compound & symmetry & theory & result \\
\hline
MgGa$_2$S$_2$Te$_2$ & C2 & r²SCAN+rVV10 & unit-cell volume 374.3 Å³; number of formula units Z 2 \\
ordered Mg$_{0.2}$Hg$_{0.4}$Cd$_{0.4}$Se & I-4m2 & r²SCAN+rVV10 & unit-cell volume 562.8 Å³; number of atoms in the cell 20 \\
NaMgZnF6 & P42nm & DFT (r2SCAN) & unit-cell volume (18 atoms) 213.5 Å³; volume per atom 11.86 Å³ \\
TiSnTaSe6 & P3m1 & HSE06+D3(BJ) & unit-cell volume (Z = 1) 195.7 Å³; volume per atom 21.74 Å³ \\
V$_2$Rh$_2$ZnIn & P4mm & hybrid DFT (HSE06) & unit-cell volume 91.71 Å³; number of atoms in the cell 6 \\
Cs$_3$BaSrAu$_4$Bi & R3m & r²SCAN+rVV10 & unit-cell volume (hexagonal axes, Z = 3) 1040 Å³; volume per atom 34.65 Å³ \\
half-Heusler ZrPtSn & - & PET-OMat-S (machine-learned potential) & unit-cell volume 263.4 Å³; number of formula units Z 4; volume per atom 21.95 Å³ \\
Na$_2$CaSnSe$_4$ & P2/m & r²SCAN+rVV10 & unit-cell volume 197.7 Å³; number of atoms in the cell 8 \\